Compound & Method & Remark & Energy relative to the P-4m2 structure [meV/atom] \\
\hline
wolframite-type ScTaO4 & MS2 & doubtful: it includes the strain energy of another functional's geometry & -143.5 \\